DFT results

SrIr2GeSi (I4mm) by DFT (r2SCAN) -> magnetic moment per atom 0.00 Bohr magnetons per atom
CsZnInF6 (Imma) by DFT (PBE) -> crystal density 4.33 g/cm^3, energy above the convex hull of competing phases -23 meV atom⁻¹, cohesive energy 3.78 eV/atom
ZrTiAl (P63/mmc) by DFT (PBEsol) -> formation energy -0.34 eV/atom
BAs containing 10^19.1 Be atoms/cm³, grown at 900 °C and anion richness 0.5 (0 = anion-poor, 1 = anion-rich) by VASP (PBEsol with hybrid band edges) -> log10 of the free hole concentration p in cm⁻³ 19.10, acceptor depth 0.0474 eV, decimal logarithm of the solubility in atoms per cubic centimetre 19.22, thermodynamic supersaturation -0.0575 eV
LiBO2 (Cmc21) by r²SCAN, harmonic -> lowest zone-center optical phonon frequency from r2SCAN (imaginary modes shown as negative) 69 1/cm, maximum Γ-point phonon frequency ω_max (r²SCAN, no non-analytic term correction) 1496 1/cm, lowest cell-doubling phonon frequency (r2SCAN, negative if imaginary) -21 1/cm, max. phonon freq. (r2SCAN) 1602 1/cm
Cs2CrO4 (Cmc21) by DFT (r2SCAN) -> crystal density 4.19 g/cm^3, energy above the convex hull of competing phases 33 meV atom⁻¹, cohesive energy 4.45 eV/atom [experiment: Cs2CrO4 (orthorhombic, Pnma): density 4.237 g/cm³ (298 K)]
NaPa3O8 (I4/mmm) by r²SCAN+rVV10 -> crystal density 9.21 g/cm^3, cohesive energy 7.46 eV/atom
GdCrC2 (Amm2) by DFT (r2SCAN) -> formation energy -0.21 eV/atom
Pd2ZrS4 (I41/a) by hybrid DFT (HSE06) -> calculated bandgap energy 1.35 eV
RbLiHfSe3 (Cmcm) by G0W0 with spin-orbit coupling -> calculated bandgap energy 2.29 eV
MgH2 (Pn-3m) by diffusion Monte Carlo on cohesion (with LDA's fixed nodes) -> diffusion Monte Carlo cohesive energy 2.20 eV/atom [experiment: MgH2 (P42/mnm): cohesive energy 658.3 kJ/mol (enthalpy of atomisation at 298 K)]
BeCoO2 (I-42d), double counting: following, kelvin: 600 by PBEsol+DMFT at 600 K -> share of the density of states projected onto magnetic ions at the poorer gap edge in dynamical mean-field theory (0 if there is no gap or a wide band sets it) 88 %, DMFT lasting moment m averaged over the Co sites 2.8 μ_B